Simulation summary

formula & space group & method & remark & result \\
\hline
Ho2Cu(SO4)2(TeO3)2 & P-1, #2 & r2SCAN & - & isochoric heat capacity (50 K) 76 J/(mol K); isochoric heat capacity (100 K) 178 J/(mol K); isochoric heat capacity (200 K) 298 J/(mol K); isochoric heat capacity (298 K) 370 J/(mol K); isochoric heat capacity (600 K) 466 J/(mol K); isochoric heat capacity (1000 K) 500 J/(mol K) \\
LaCuMgSe3 & P21/m, #11 & r2SCAN & - & vibrational entropy (50 K) 27.0 J/(mol K); vibrational entropy (100 K) 84.0 J/(mol K); vibrational entropy (200 K) 170.4 J/(mol K); vibrational entropy (298 K) 226.8 J/(mol K); vibrational entropy (600 K) 328.8 J/(mol K); vibrational entropy (1000 K) 405.0 J/(mol K) \\
trirutile cobalt(II) antimonate (CoSb2O6) & - & r2SCAN+U & - & vibrational entropy (50 K) 5.4 J/(mol K); vibrational entropy (100 K) 29.7 J/(mol K); vibrational entropy (200 K) 92.7 J/(mol K); vibrational entropy (298 K) 150.3 J/(mol K); vibrational entropy (600 K) 281.7 J/(mol K); vibrational entropy (1000 K) 389.7 J/(mol K) \\
Sc2CoRh3Sn2 & Fmmm, #69 & PBEsol+DMFT & doubtful: the result may owe much to the strain of another method's geometry & electronic heat capacity coefficient γ 13.448 mJ/(mol K²) \\
BiAlO3 & R-3, #148 & r2SCAN+rVV10 & - & vibrational entropy (50 K) 9.5 J/(mol K); vibrational entropy (100 K) 26.5 J/(mol K); vibrational entropy (200 K) 61.5 J/(mol K); vibrational entropy (298 K) 93.5 J/(mol K); vibrational entropy (600 K) 166.0 J/(mol K); vibrational entropy (1000 K) 226.0 J/(mol K) \\
Co6Si2B & P-62m, #189 & PBEsol+DMFT at 600 K with a fixed double counting & - & magnetic ions' share of the states at the poorer edge of the gap by DMFT, taken as 0 if there is no gap or a wide band sets it 0.00 %; electronic heat capacity coefficient by DMFT 67.5 mJ/(mol K²) \\
Na2BiNi2O6 & C2/m, #12 & r2SCAN+U & - & states at Fermi level 0.22 per eV per atom; unenhanced Sommerfeld coefficient 5.7 mJ/(mol K²); density 5.79 g/cm³; formation energy with spin-orbit coupling -1.281 eV/atom \\
MnCoRuGe & F-43m, #216 & r2SCAN & - & energy above hull 58 meV/atom; cohesive energy 4.79 eV/atom; states at Fermi level 0.34 per eV per atom; unenhanced Sommerfeld coefficient 3.24 mJ/(mol K²); density 9.36 g/cm³ \\
Ca4GeBr5 & C2/m, #12 & r2SCAN+rVV10 & - & energy above hull 54 meV/atom; cohesive energy 3.89 eV/atom; states at Fermi level 0.26 per eV per atom; unenhanced Sommerfeld coefficient 6.0 mJ/(mol K²); density 3.39 g/cm³ \\
Ru3Ir2Co5 & P3m1, #156 & PBEsol+DMFT & - & electronic heat capacity coefficient γ 103.6 mJ/(mol K²) \\
Cr(SeO3)F & P-1, #2 & r2SCAN+U & - & vibrational entropy (50 K) 6.0 J/(mol K); vibrational entropy (100 K) 26.4 J/(mol K); vibrational entropy (200 K) 73.2 J/(mol K); vibrational entropy (298 K) 113.4 J/(mol K); vibrational entropy (600 K) 202.2 J/(mol K); vibrational entropy (1000 K) 274.8 J/(mol K) \\
BaPdAl2O5 & Cmcm & PET-MAD, harmonic, at constant volume, on a structure that the potential relaxed and DFT didn't & - & harmonic heat capacity at 298 K by a learned potential 162.9 J/(mol K) \\
Ca3Ga5 & Cmcm, #63 & r2SCAN & - & isochoric heat capacity (50 K) 63.2 J/(mol K); isochoric heat capacity (100 K) 139.2 J/(mol K); isochoric heat capacity (200 K) 180.8 J/(mol K); isochoric heat capacity (298 K) 191.2 J/(mol K); isochoric heat capacity (600 K) 197.6 J/(mol K); isochoric heat capacity (1000 K) 198.4 J/(mol K) \\
MgCrSn4 & I4/mcm, #140 & r2SCAN & - & energy above hull 108 meV/atom; cohesive energy 3.00 eV/atom; states at Fermi level 0.51 per eV per atom; unenhanced Sommerfeld coefficient 7.20 mJ/(mol K²); density 6.56 g/cm³; formation energy with spin-orbit coupling 0.045 eV/atom \\
In3Bi2 & C2/c, #15 & r2SCAN+rVV10 & - & energy above hull 69 meV/atom; cohesive energy 2.57 eV/atom; states at Fermi level 0.38 per eV per atom; unenhanced Sommerfeld coefficient 4.45 mJ/(mol K²); density 8.26 g/cm³; formation energy with spin-orbit coupling 0.039 eV/atom \\
Pt4Au2Si7 & C2/m, #12 & r2SCAN & - & energy above hull 30 meV/atom; cohesive energy 5.19 eV/atom; states at Fermi level 0.16 per eV per atom; unenhanced Sommerfeld coefficient 4.9 mJ/(mol K²); density 10.61 g/cm³; formation energy with spin-orbit coupling -0.396 eV/atom \\